r2SCAN+rVV10 run on ZrN (100) deposited on NbSe2 (0001) finished: work of separation = 1.83 J/m², shortest distance across = 2.76 Å, contact potential = -3.61 eV
r2SCAN+rVV10 run on P2/c ScTaO4(010) on P2/c InTaO4(010) finished: work of separation = 2.42 J/m², shortest distance across = 2.18 Å, interface dipole = 0.0319 eV
r2SCAN+rVV10 run on Cu (111)/Ta2C (01−11) finished: work of separation = 3.29 J/m², work of adhesion (at most twice the metal's surface energy) = 3.29 J/m², contact angle = 39 degrees, spacing = 2.10 Å
r2SCAN+rVV10 run on MgTe2O5 (010) deposited on hexagonal MoTe2 (0001) finished: work of separation = 0.349 J/m², shortest distance across = 3.12 Å, interface dipole = 0.184 eV
r2SCAN+rVV10 run on Ir (111) deposited on Cr2AlC (0001) finished: work of separation = 6.77 J/m², shortest distance across = 2.62 Å, contact potential = 0.808 eV
r2SCAN+rVV10 run on Sr3V2O8 (0001) deposited on MgCl2 (0001) finished: work of separation = 0.236 J/m², shortest distance across = 3.15 Å, interface dipole = 0.000926 eV
r2SCAN+rVV10 run on Fm-3m LaP(100) on Pnma GeS(100) finished: work of separation = 0.828 J/m², shortest distance across = 2.53 Å, interface dipole = -0.879 eV
r2SCAN+rVV10 run on Pm-3m YAg(110) on Imm2 Cu2SnTe3(010) finished: work of separation = 1.58 J/m², shortest distance across = 2.56 Å, contact potential = -1.09 eV
r2SCAN+rVV10 run on MoO3 (100) deposited on MgGeO3 (110) finished: work of separation = 0.325 J/m², shortest distance across = 2.25 Å, interface dipole = -0.275 eV
r2SCAN+rVV10 run on I41md NbAs(001) on Cmcm Gd3NbO7(111), fit 4 (remark: this method failed a lab check: work of separation) finished: work of separation = 0.551 J/m²
r2SCAN+rVV10 run on AuSn4 (010) deposited on Cu (111), coincidence cell 3 finished: work of separation = 1.81 J/m², shortest distance across = 2.54 Å, contact potential = -0.688 eV
r2SCAN+rVV10 run on PtCoO2 (0001) deposited on NaH (100) (remark: this method failed a lab check: work of separation) finished: work of separation = 2.70 J/m²
r2SCAN+rVV10 run on Pm-3m LaCd(110) on P43212 Cu2S(100) (remark: this method failed a lab check: work of separation) finished: work of separation = 2.08 J/m²
r2SCAN+rVV10 run on Cd (0001) deposited on PrOI (001) (remark: this method failed a lab check: work of separation) finished: work of separation = 0.27 J/m²
r2SCAN+rVV10 run on Pnma CaZrO3(010) on Pnma SrZrO3(010) finished: work of separation = 2.87 J/m², shortest distance across = 2.10 Å, interface dipole = 1.57 eV
r2SCAN+rVV10 run on Nb (110)/TiAl-terminated Ti3AlC (111) finished: work of separation = 4.51 J/m², work of adhesion (at most twice the metal's surface energy) = 4.51 J/m², contact angle = 34.8 degrees, spacing = 2.31 Å
r2SCAN+rVV10 run on Sb2Se3 (100) deposited on AlInP2 (100) [zincblende (110)] finished: work of separation = 0.46 J/m², shortest distance across = 2.52 Å, interface dipole = -0.74 eV
r2SCAN+rVV10 run on PbTi3O7 (100) deposited on Ga2AsP (100) [zincblende (110)] finished: work of separation = 1.02 J/m², shortest distance across = 1.84 Å, interface dipole = -0.96 eV
r2SCAN+rVV10 run on Cu2MgSiSe4 (110) deposited on monoclinic HfO2 (10-1) finished: work of separation = 0.835 J/m², shortest distance across = 1.97 Å, interface dipole = 0.871 eV
r2SCAN+rVV10 run on LaB6 (111) deposited on ZrS2 (0001) (remark: this method failed a lab check: work of separation) finished: work of separation = 0.55 J/m²
r2SCAN+rVV10 run on Hf3Si2 (100) deposited on Co2B (211) finished: work of separation = 4.54 J/m², shortest distance across = 2.26 Å, contact potential = -1.52 eV
r2SCAN+rVV10 run on MgTiO3 (0001) deposited on MoSe2 (0001) finished: work of separation = 0.421 J/m², shortest distance across = 2.85 Å, interface dipole = 0.259 eV
r2SCAN+rVV10 run on NiAl (110)/AlF3 (10−10) (remark: this method failed a lab check: a work of adhesion's change between two substrates) finished: work of separation = 0.19 J/m², work of adhesion (at most twice the metal's surface energy) = 0.19 J/m², contact angle = 155 degrees
r2SCAN+rVV10 run on ZnTe (110) deposited on AgAlTe2 (110) finished: work of separation = 0.83 J/m², shortest distance across = 2.60 Å, interface dipole = -0.11 eV